DFT results

TiNb2Cd [F-43m]
functional: r2SCAN+rVV10
magnetic moment per formula unit: 0.00 μB

YMn6NiO12 [C2/m]
functional: PBE+U
remark: another spin order may be lower
magnetic moment per formula unit: 25.0 μB

Cd4SeS3 [R3m]
functional: DFT-HSE06
magnetic moment per formula unit: 0.00 μB

Th2CdZnAs2N2 [Pccm]
functional: r2SCAN+rVV10
magnetic moment per formula unit: 0.00 μB

Cs6RbSiAs7S15 [P-1]
functional: r2SCAN+rVV10
magnetic moment per formula unit: 0.00 μB

PdTaBO6 [P2/m]
functional: DFT-r2SCAN
magnetic moment per formula unit: 0.00 μB

Ba2FeVO6 [P4/mmm]
functional: DFT-PBE
remark: another spin order may be lower
magnetic moment per formula unit: 3.89 μB

Gd6Al2GeS14 [P3]
functional: DFT-r2SCAN
magnetic moment per formula unit: 0.00 μB

CsAgTe [Cmce]
functional: r2SCAN+rVV10
magnetic moment per formula unit: 0.00 μB

CuB2O4 [I-42d]
functional: revPBE+D3
remark: in its own antiferromagnetic order
magnetic moment per formula unit: 0.00 μB

MoVS4 [P-6m2]
functional: rev-vdW-DF2
magnetic moment per formula unit: 0.70 μB

Ca5Al [Pnma]
functional: DFT-r2SCAN
magnetic moment per formula unit: 0.42 μB

Rb2Pt3CdTl4 [P6/mmm]
functional: DFT-r2SCAN
magnetic moment per formula unit: 0.00 μB

VIr [Pm-3m]
functional: HSEsol
magnetic moment per formula unit: 1.95 μB

Co12Ag3Pd [P-6m2]
functional: DFT (LDA)
remark: another spin order may be lower
magnetic moment per formula unit: 18.82 μB

delafossite copper tantalum nitride
functional: r2SCANh
magnetic moment per formula unit: 0.00 μB

BaY(BO3)(CO3) [P21/m]
functional: DFT-r2SCAN
magnetic moment per formula unit: 0.00 μB

Ni9Se2S6 [I4/mmm]
functional: DFT-PBE
magnetic moment per formula unit: 0.00 μB

Ho6NiSe5 [C2/m]
functional: DFT-r2SCAN
remark: 4f moments left out
magnetic moment per formula unit: 0.00 μB

Ti4Cr2Ge5 [Ibam]
functional: DFT-PBE
magnetic moment per formula unit: 0.00 μB

Zn2Ga5Al [Pm]
functional: r2SCAN+rVV10
magnetic moment per formula unit: 0.00 μB

MgFe4P12O36 [P1]
functional: r2SCAN+U
magnetic moment per formula unit: 8.00 μB

CrZr3N4 [R-3m]
functional: DFT-PBE
remark: doubtful; another spin order may be lower
magnetic moment per formula unit: 1.99 μB

zinc metasilicate (ZnSiO3) [Cmme]
functional: DFT-HSE06
magnetic moment per formula unit: 0.00 μB

LuEu2Ni2P3 [Cmcm]
functional: PBE+U
remark: another spin order may be lower
magnetic moment per formula unit: 13.97 μB

Ni2MnTl [Fm-3m]
functional: WC
remark: another spin order may be lower
magnetic moment per formula unit: 4.27 μB

wurtzite-stannite Cu2MnSiSe4
functional: r2SCAN+rVV10
magnetic moment per formula unit: 0.00 μB

MnPt2Ni5 [Cmmm]
functional: vdW-DF-C09
remark: another spin order may be lower
magnetic moment per formula unit: 6.75 μB

Sr2PbSe3 [P-3m1]
functional: r2SCAN+rVV10
magnetic moment per formula unit: 0.00 μB

lithium nickel oxide (LiNiO2) [P-1]
functional: r2SCAN+U+rVV10
remark: the magnetic order is undecided
magnetic moment per formula unit: 1.0 μB

VMoN2 [P4/mmm]
functional: DFT-PBEsol
magnetic moment per formula unit: 0.18 μB

ScCoPt5Sn [P4/mmm]
functional: DFT-r2SCAN
magnetic moment per formula unit: 0.00 μB